With r2SCAN, we obtain for Eu2Co(SO4)2(TeO3)2 [P-1] a S–O nearest-neighbor distance of 1.46 Å, a Te–O nearest-neighbor distance of 1.86 Å, a Co–O nearest-neighbor distance of 1.91 Å and a Eu–O nearest-neighbor distance of 2.43 Å.
Calculations on O6 Ra2 Re1 Zn1 [Fm-3m] with r2SCAN yield a Re-site μ_spin magnitude (incl. SOC) of 0.45 Bohr magnetons and a total spin magnetization with SOC of 0.96 μB per formula unit.
With r2SCAN+rVV10 with HSE06 band edges, we obtain for a missing C atom (V_C) in C17H17NO4Zn [C2] (site 4c at 0.02 0.75 0.28, in equilibrium with the phases into which the crystal would decompose) a ΔHf (EF = E_VBM + Eg/2) of 0.76 eV.
Calculations on amorphous Si0.433C0.567:H (33 at.% H, 2.379 g/cc) with r2SCAN+rVV10 (remark: a learned potential made the glass) yield a Cahill minimum lattice thermal conductivity at room temperature of 1.7 W m⁻¹ K⁻¹, a high-temperature k_min from the Cahill model of 2.7 W m⁻¹ K⁻¹, a longitudinal speed of sound of 9.55 km s⁻¹ and a transverse speed of sound of 5.73 km s⁻¹.
Calculations on the (10-12) surface of Ti4GeN3 [P63/mmc] with r2SCAN+rVV10 yield a work function Φ of 3.39 eV.
Calculations on Cs1 F6 Na1 Th1 [P-3] with r2SCAN yield an energy separation between the two highest valence bands of 0.00 eV.
Calculations on TlVCl3 [P63/mmc] with r2SCAN+U+rVV10 yield a principal EFG component Vzz at the Tl site of 5.20 ×10²¹ V/m², an EFG asymmetry parameter η at the Tl site of 0.00, a principal EFG component Vzz at the V site of -0.29 ×10²¹ V/m², an EFG asymmetry parameter η at the V site of 0.00, an absolute value of eQV_zz/h at the vanadium nucleus of 0.359 MHz and a highest pure quadrupole resonance frequency of vanadium of 0.077 MHz.
With r2SCAN, we obtain for a missing S atom adjacent to an O dopant on a S site (V_S–O_S) in 2H-MoS2 a pair binding energy for O_S⁰ + V_S⁰ → (O_S–V_S)⁰ (positive if bound) of 0.10 eV and a pair binding energy for O_S⁰ + V_S⁻ → (O_S–V_S)⁻ (positive if bound) of 0.10 eV.
With r2SCAN, we obtain for Cu2 La4 N1 [I4/mmm] an absorptive part ε2 of the interband dielectric function averaged from 800 to 2500 nm of 22.
Calculations on Ba3 S1 Se2 [P-3m1] with HSE06 yield a ΔEf of -2.30 eV per atom.
With r2SCAN, we obtain for Nb2 Ru1 Si2 [P4/mbm] an elastic constant C11 of 399 GPa, an elastic constant C12 of 161 GPa, an elastic constant C13 of 134 GPa, an elastic constant C33 of 324 GPa, an elastic constant C44 of 130 GPa and an elastic constant C66 of 160 GPa.
Calculations on Ag2 Co2 Ge1 O6 [C2/m] with r2SCAN+U shifted to the HSE06 gap yield a RI (long-wavelength limit) of 2.27, a high-frequency dielectric constant ε∞ of 5.13, an index of refraction at 589 nm of 2.36, a long-wavelength Δn of 0.098, a birefringence at 589 nm of 0.104 and a reciprocal dispersive power of 17.
Calculations on Cr1 F8 H2 K2 [P21/c] with r2SCAN+U yield a calculated VBM–CBM gap of 1.46 eV.
Calculations on a Bi dopant on a Sb site (Bi_Sb) (site 2 of 2) in Ca1 Sb1 [P-62m] (1 in 18) with r2SCAN yield a ΔE_sub of 0.35 eV.
With r2SCAN, we obtain for Ag2 Sr4 Zn1 [R-3m] a principal EFG component Vzz at the Ag site of -0.35 ×10²¹ V/m², an EFG asymmetry parameter η at the Ag site of 0.00, a principal EFG component Vzz at the Zn site of 0.92 ×10²¹ V/m², an EFG asymmetry parameter η at the Zn site of 0.00, an absolute value of eQV_zz/h at the zinc nucleus of 2.70 MHz and a highest pure quadrupole resonance frequency of zinc of 0.810 MHz.
Calculations on Ba2NiZn2 [R-3m] with r2SCAN yield an EFG asymmetry parameter η at the Zn site of 0.00.
Calculations on an InN(11-20)/SrTiO3(110) junction, lattice match 2 with r2SCAN+rVV10 yield a W_sep of 1.43 J m⁻², a shortest interfacial contact distance of 2.10 Å and an interface dipole potential step ΔV of 0.172 eV.
With a learned potential, quasi-harmonic to first order, on a structure that the potential relaxed and DFT didn't, we obtain for chalcopyrite CuAlS2 [I-42d] a thermal expansion coefficient along the c axis at room temperature from a machine-learned potential of 2.6 ×10⁻⁶ K⁻¹.
Calculations on Ba1 Cs2 Se7 U2 [I4/mmm] with HSE06 yield a calculated smallest valence-to-conduction band separation at the same k-point of 1.47 eV.
With r2SCAN, we obtain for amorphous Ni–N (85 at.% Ni and 15 at.% N) (remark: a learned potential made the glass; some cells are partly ordered; this method failed its lab check) a phonon contribution to the thermal conductivity at room temperature of 0.83 W m⁻¹ K⁻¹.
Calculations on Cd1 Ni1 [Pnma] with rev-vdW-DF2 yield a calculated VBM–CBM gap of 0.00 eV.
Calculations on Al5 Cu4 Mn1 [P4/mmm] (on the lattice of MnCu4Zn5) with MS-PBEl (remark: doubtful) yield a spin polarisation near the Fermi level of -15.88 %.
Calculations on Co6 Sc1 Ti5 [Immm] with r2SCAN with spin–orbit coupling yield a spin magnetisation of 0.33 T.
Calculations on Be4 C3 Si1 [R-3m] with r2SCAN yield a B0 of 226 GPa.